According to r²SCAN, La₃BeCrS₇ [P6₃, no. 173] has a normalized first moment of the occupied S 3p projected density of states about the VBM of -2.11 eV.

At the r2SCAN+rVV10 shifted to the HSE06 gap level, OsBrCl₆ [C2/c, no. 15] shows a computed onset energy in excess of the band gap E_g of 0.04 eV, an energy at which direct absorption first reaches 10 per micrometre of 2.14 eV, an α_dir(589 nm) of 4.9 per μm and an ideal PCE at 0.5 μm absorber thickness (direct transitions only) of 24.2 %.

According to r²SCAN, Hf2SeS2 [Immm] has a V/N of 20.8 Å^3/atom.

At the Stillinger-Weber (force field) level, Zn₃SSeTe [Imm2, no. 44] (remark: without LO-TO splitting) shows a top zone-centre optical mode of 426 cm^-1.